Calculated properties

Formula & Space group & Method & Averaged LO-phonon energy E$_{LO}$ [meV] \\
\hline
ZrAlSbO$_{6}$ & P4$_{2}$nm, tetragonal & r²SCAN & 80 \\
GaPO$_{2}$S$_{2}$ & C2, monoclinic & r²SCAN & 53 \\
LaSeF & P$\bar{6}$m2, hexagonal & r²SCAN & 32 \\
defect chalcopyrite CdGa2Se4 & I-4 & r²SCAN+rVV10 and r²SCAN & 26 \\
AuAsOS & P2$_{1}$, monoclinic & r²SCAN & 47 \\
GaScCa$_{2}$S$_{5}$ & Cmc2$_{1}$, orthorhombic & r²SCAN & 37 \\
ZnCdO$_{2}$ & Pmn2$_{1}$, orthorhombic & r²SCAN & 59 \\
CaCd2P2 & P-3m1 & r²SCAN & 36 \\
Ag$_{2}$Sr$_{5}$O$_{8}$ & I4/mmm, tetragonal & r²SCAN & 45 \\
Ca3SbN & Pm-3m & r²SCAN & 39 \\
InScS$_{2}$ & P6$_{3}$/mmc, hexagonal & r²SCAN & 26 \\
ZrAg$_{2}$BaS$_{4}$ & I222, orthorhombic & r²SCAN+rVV10 and r²SCAN & 23 \\
RhGeSbO$_{6}$ & P$\bar{3}$1c, trigonal & r²SCAN & 81 \\
AgPN$_{2}$ & I$\bar{4}$2d, tetragonal & r²SCAN & 84 \\
Al$_{2}$Ca$_{3}$P$_{4}$ & Pnnm, orthorhombic & r²SCAN & 40 \\
Sn$_{4}$SeS$_{3}$ & Pm, monoclinic & r²SCAN+rVV10 and r²SCAN & 29 \\